formula, symmetry, method, result
Na₃MoO₄Cl, "P4/nmm, No. 129", PBE0, unit cell volume (Z = 2) 301.1 Å³; volume per atom 16.73 Å³
TiPd3, I4/mmm, r2SCAN+SOC, unit cell volume 118.7 Å³; number of formula units Z 2
CuSn₅, "Cmmm, No. 65", AM05, unit cell volume 282.5 Å³; number of formula units Z 2
BaIn₂Mo₂O₈, "R-3m, No. 166", r²SCAN, "unit cell volume (hexagonal axes, 39 atoms) 780.0 Å³"